La2Y3Se4 (Immm, #71); r2SCAN+rVV10; mean Bader charge (La): 1.10 e; mean Bader charge (Y): 1.43 e; mean Bader charge (Se): -1.63 e
Hf4CoNi3 (Pmm2); r²SCAN; mean Bader charge (Hf): 1.45 e; mean Bader charge (Co): -1.48 e; mean Bader charge (Ni): -1.44 e
TiVMo2 (P4/mmm, #123); r²SCAN; mean Bader charge (Ti): 1.09 e; mean Bader charge (V): 0.62 e; mean Bader charge (Mo): -0.85 e
Sc4AgZnAl2 (R-3m, #166); r²SCAN; mean Bader charge (Sc): 1.41 e; mean Bader charge (Ag): -1.48 e; mean Bader charge (Zn): -1.24 e; mean Bader charge (Al): -1.47 e
CaPuGe2O7 (C2, #5); r2SCAN+U; mean Bader charge (Ca): 1.65 e; mean Bader charge (Pu): 2.57 e; mean Bader charge (Ge): 2.50 e; mean Bader charge (O): -1.32 e
C14 HfAl2 (P63/mmc); r²SCAN; mean Bader charge (Hf): 0.89 e; mean Bader charge (Al): -0.44 e
La2NiRh3Ga4 (P-4m2); r²SCAN; mean Bader charge (La): 1.59 e; mean Bader charge (Ni): -0.41 e; mean Bader charge (Rh): -1.10 e; mean Bader charge (Ga): 0.13 e
Y3ScC2Te2 (P3m1, #156); r²SCAN; mean Bader charge (Y): 1.80 e; mean Bader charge (Sc): 1.72 e; mean Bader charge (C): -2.28 e; mean Bader charge (Te): -1.29 e
Y2Nb2GeSi (P4mm); r²SCAN; mean Bader charge (Y): 1.51 e; mean Bader charge (Nb): 0.43 e; mean Bader charge (Ge): -1.92 e; mean Bader charge (Si): -1.96 e
MgNiIn (Pnma, #62); r²SCAN; mean Bader charge (Mg): 1.52 e; mean Bader charge (Ni): -1.13 e; mean Bader charge (In): -0.39 e
CuAuSe3 (Pnma); r²SCAN; mean Bader charge (Cu): 0.46 e; mean Bader charge (Au): 0.17 e; mean Bader charge (Se): -0.21 e
MnAl5 (I4/mcm, #140); r²SCAN; mean Bader charge (Mn): -3.10 e; mean Bader charge (Al): 0.62 e
Pd6GaSn2 (P-62m, #189); r²SCAN; mean Bader charge (Pd): -0.34 e; mean Bader charge (Ga): 0.63 e; mean Bader charge (Sn): 0.72 e
YPd6Sn4 (P-6m2); r²SCAN; mean Bader charge (Y): 1.72 e; mean Bader charge (Pd): -0.56 e; mean Bader charge (Sn): 0.41 e
Ti2CoCu (Fm-3m); r²SCAN; mean Bader charge (Ti): 1.28 e; mean Bader charge (Co): -1.37 e; mean Bader charge (Cu): -1.20 e
Dy3Ag4Sn4 (Immm, #71); r²SCAN; mean Bader charge (Dy): 1.56 e; mean Bader charge (Ag): -0.51 e; mean Bader charge (Sn): -0.66 e
Mn2FeNi (P4mm, #99); r²SCAN; mean Bader charge (Mn): 0.22 e; mean Bader charge (Fe): 0.08 e; mean Bader charge (Ni): -0.52 e
MgAg4 (C2/m, #12); r²SCAN; mean Bader charge (Mg): 1.54 e; mean Bader charge (Ag): -0.39 e
YMg7Ni5 (Imm2, #44); r²SCAN; mean Bader charge (Y): 1.43 e; mean Bader charge (Mg): 1.34 e; mean Bader charge (Ni): -2.16 e
ScTi3Ir4 (P4/mmm, #123); r²SCAN; mean Bader charge (Sc): 1.60 e; mean Bader charge (Ti): 1.56 e; mean Bader charge (Ir): -1.57 e
Mg6PtAu2 (P-62m, #189); r²SCAN; mean Bader charge (Mg): 1.53 e; mean Bader charge (Pt): -3.73 e; mean Bader charge (Au): -2.73 e
La3Ir2Ga3 (C2/m, #12); r²SCAN; mean Bader charge (La): 1.40 e; mean Bader charge (Ir): -1.39 e; mean Bader charge (Ga): -0.47 e
SrMgUO5 (C2/c, #15); r²SCAN; mean Bader charge (Sr): 1.66 e; mean Bader charge (Mg): 1.75 e; mean Bader charge (U): 3.00 e; mean Bader charge (O): -1.28 e
La3CuSiSe7 (P6_3, #173); r2SCAN+rVV10; mean Bader charge (La): 1.85 e; mean Bader charge (Cu): 0.29 e; mean Bader charge (Si): 2.25 e; mean Bader charge (Se): -1.16 e